## Fe(PO4)F (space group C2/c), at 300 K
r2SCAN+U results
median heat-carrier speed in the least thermally conductive direction: 1.7 km/s
median lifetime of heat-carrying phonons along the direction of lowest thermal conductivity: 2.9 ps

## YMg6Ag2 (space group P4/mmm)
r²SCAN results
real part of the dielectric constant at a wavelength of 633 nm: -21
imaginary relative permittivity (2nk) at 633 nm: 20

## α-quartz SiO2 (space group P3221), S on O's site
HSE results
μ_spin(q = +1): 1 μB
μ_spin(q = 0): 0 μB

## BeCaBaSb2 (space group Cmc21), -0.8% biaxial strain in the (100) plane
r²SCAN results
first-shell Sb bond distance (max.): 2.684 angstrom
perpendicular strain ε⊥ along the (100) normal: 0.544 %

## rock-salt MgO (100) on stannite Cu2CdGeTe4 (001), fit 2
r2SCAN+rVV10 results
work per unit area to separate the interface into two free surfaces: 0.551 J m-2
minimum interfacial distance: 2.01 angstrom
interfacial dipole shift: -1.14 eV

## Cr2OCl2 (space group Fddd)
HSE results
magnitude of the largest Cr magnetic moment within atomic spheres: 3.08 μB

## ordered Sn0.2Ge0.8Te0.8S0.2 (space group R3m)
vdW-DF-cx results
atomic volume: 26 Å³/atom

## Ag3La4Sb8 (space group I-42m)
r2SCAN+rVV10 results
La 5d PDOS per atom integrated over occupied states: 2.2
normalized first moment of the occupied La 5d projected density of states about EF: -2.37 eV
La 4f PDOS per atom integrated over occupied states: 0.2
normalized first moment of the occupied La 4f projected density of states about EF: -1.29 eV
Ag 4d PDOS per atom integrated over occupied states: 9.8
normalized first moment of the occupied Ag 4d projected density of states about EF: -4.86 eV

## BiAu2Sr (space group Fm-3m)
r2SCAN+rVV10 results
Sr 4d contribution to N(EF) in states per eV per Sr atom: 0.41
Au 5d contribution to N(EF) in states per eV per Au atom: 0.10
Bi 6s contribution to N(EF) in states per eV per Bi atom: 0.052
Bi 6p contribution to N(EF) in states per eV per Bi atom: 0.81

## AlCrF6 (space group R-3)
GGA-PBEsol results
remark: doubtful
mh* (harmonic average over directions): 5.995 m_0

## C18H15BrO3 (space group P21)
r2SCAN+rVV10 results
energy above the ground-state hull: 229 meV atom⁻¹
E_coh per atom: 5.10 eV per atom
ρ: 1.59 g cm⁻³

## ordered In1.75Ga0.25O3 (space group C2/c), O-site Cl, site 8f at 0.13 0.37 0.04
HSE results
(+/0) defect level above the top of the valence band: 2.63 eV
donor ionization energy (+/0): 0.02 eV

## AsTe2 (space group C2/m)
LDA results
lowest optical phonon frequency at Γ (imaginary shown as negative): 46.96 1/cm

## Sn5Ba4Ge2 (space group P2/m), 119Sn Mössbauer resonance
r²SCAN results
average isomer shift relative to CaSnO3 or SnO2: 2.32 mm/s

## Sc15Sb17S48 (space group P1)
r²SCAN results
G: 29 GPa
elastic modulus: 73 GPa

## two-layer Na2MgS2O6(H2O)2 slab
r2SCAN+rVV10 results
energy per unit area required to separate the layers: 0.520 J m-2
ks: 21.9 GPa/nm
interlayer distance between facing atomic planes: 1.37 angstrom

## CoIrPt (space group I4mm)
r²SCAN results
R(450 nm): 73 %
R(550 nm): 73 %
R(633 nm): 74 %
R(650 nm): 74 %

## PuCaK2O6 (space group Fm-3m)
r²SCAN results
calculated smallest direct gap: 0.66 eV
calculated band gap with SOC: 0.37 eV

## ordered GeSe0.75S0.25 (space group P-1), at 300 K
r2SCAN+rVV10 results
median heat-carrier speed in the least thermally conductive direction: 1.3 km/s
median lifetime of heat-carrying phonons along the direction of lowest thermal conductivity: 32 ps

## Fm-3m RbF(100) on P-62m SrP(10-10)
r2SCAN+rVV10 with HSE06 band edges results
VBO (RbF relative to SrP): -6.59 eV
CBO (RbF relative to SrP): 0.0119 eV

## ordered Hg0.25Zn0.75S0.5Se0.5 (space group Pm)
PET-MAD-S 1.6 (machine-learned potential) results
remark: without LO-TO splitting
top zone-centre optical mode: 315 1/cm

## Sn3Pd4La2Sb (space group P-4m2)
r²SCAN results
Sn 5s PDOS per atom integrated over occupied states: 1.4
normalized first moment of the occupied Sn 5s projected density of states about EF: -7.65 eV
Sn 5p PDOS per atom integrated over occupied states: 2.7
normalized first moment of the occupied Sn 5p projected density of states about EF: -2.82 eV
Sb 5s PDOS per atom integrated over occupied states: 1.6
normalized first moment of the occupied Sb 5s projected density of states about EF: -9.98 eV

## CsSbClF3 (space group I-42m), electrons
HSE06+SOC results
Seebeck coefficient at 600 K and a carrier concentration of 1e+18 cm⁻³: -714 μV K⁻¹
Seebeck coefficient at 600 K and a carrier concentration of 1e+19 cm⁻³: -516 μV K⁻¹
Seebeck coefficient at 600 K and a carrier concentration of 1e+20 cm⁻³: -318 μV K⁻¹
Seebeck coefficient at 600 K and a carrier concentration of 1e+21 cm⁻³: -119 μV K⁻¹

## Au4Zn4Ge (space group I4/mmm)
HSE results
atomic volume: 16 Å³/atom